| Crystal | Space group | Theory | Remark | Total spin moment [μB/formula unit] |
|---|---|---|---|---|
| SF₄ | P2/c | r2SCAN+rVV10 | - | 0.00 |
| Li₄TmCuO₄ | C2/m | r²SCAN | 4f moments left out | 0.00 |
| Ag₅MnO₄ | Pmn2₁ | PBE+U | another spin order may be lower | 3.99 |
| Zr2VRe3 | P63/mmc | r²SCAN | - | 0.00 |
| Li₂Mn₂TiSe₆ | P3̄1m | PBEsol | another spin order may be lower | 4.14 |
| Mo₃S₃Br | R3̄ | r²SCAN | - | 0.00 |
| LaZrAs₂ | R3̄m | r²SCAN | - | 0.00 |
| Nb₉Mn₂Ge₈ | Pnma | r²SCAN | - | 0.00 |
| CaMgRh₂O₅ | C2/m | r²SCAN | - | 0.00 |
| CsTi₆O₆N₃ | P3̄1m | PBEsol | - | 0.00 |
| CoPdPt | C2/m | r²SCAN | - | 2.81 |
| MnRe₂FeB₄ | Pm | HSE06 | another spin order may be lower | 6.79 |